We ran r2SCAN+rVV10 on Al3 Se8 Tl5 in No. 111 and found that its mean Bader charge (Tl) is 0.61 e, its mean Bader charge (Al) is 2.21 e and its mean Bader charge (Se) is -1.21 e.

We ran SevenNet-0 (machine-learned potential) on Ga1 Y4 Zn3 in No. 166 (pressurized to 2 GPa) and found that its volume is 22.3 Å³/atom.

When F1 O1 P1 in No. 4 is calculated with PET-OMat-S+D3(BJ) (machine-learned potential), the lowest optical phonon at the zone centre (negative if imaginary) is 61.19 cm⁻¹.

We ran LDA on Pb1 S2 Se2 Sn3 in No. 65 and found that its elastic Debye temperature is 259.1 K.